First-principles data

crystal & space group & functional & result \\
\hline
Al2PSb & Cm & PET-MAD-S 1.6 (machine-learned potential) & unit cell volume (16 atoms) 394.1 Å³ \\
orthorhombic Ru$_2$CuAl$_3$ & Cmmm & SOGGA & unit cell volume (Z = 2) 155.7 Å³ \\